{"compound": "CeCo2Si2", "space_group": "I4/mmm", "method": "r2SCAN", "total spin moment [μB per formula unit]": 0.42}
{"compound": "Zr5TiN6", "space_group": "C2/m", "method": "r2SCAN", "magnetic moment [μB/formula unit]": 0.00}
{"compound": "BaTi2FeF11", "space_group": "I4/m", "method": "PBE+U", "remark": "another spin order may be lower", "total magnetic moment per formula unit [μB]": 5.00}
{"compound": "BiCdO2I", "space_group": "Amm2", "method": "r²SCAN+D4", "total spin moment per formula unit [μB]": 0.00}
{"compound": "Al4Sb3As", "space_group": "P-43m", "method": "HSE06+D3", "net magnetic moment per f.u. [μ_B]": 0.00}
{"compound": "LuYCo8B8", "space_group": "P-4m2", "method": "PBE", "total magnetic moment [μB per formula unit]": 0.00}
{"compound": "Fe2O5", "space_group": "C2/m", "method": "HSE03", "remark": "not the ground state", "net magnetic moment per f.u. [μ_B]": 6.91}
{"compound": "MgCd2CuO4", "space_group": "R3m", "method": "LDA+U", "remark": "another spin order may be lower", "total magnetic moment [μB per formula unit]": 1.01}
{"compound": "ZrHg5Cd3", "space_group": "I4mm", "method": "r²SCAN+rVV10", "magnetic moment [μB per formula unit]": 0.00}
{"compound": "FeNi", "space_group": "R-3m", "method": "r2SCAN", "total spin moment [μB per formula unit]": 3.53}
{"compound": "Th4TiN5", "space_group": "Immm", "method": "PBEsol", "magnetic moment per formula unit [μB]": 0.00}
{"compound": "LiMnO2", "space_group": "P-1", "method": "r²SCAN+U+rVV10", "total magnetic moment [μB per formula unit]": 0.00}